We ran r²SCAN on Sc4Co3Au (P4/mmm) and found that its Sc-site V_zz is -0.08 ×10²¹ V/m², its magnitude of e²qQ/h at the Sc site is 0.409 MHz and its highest ν_NQR(Sc) is 0.087 MHz.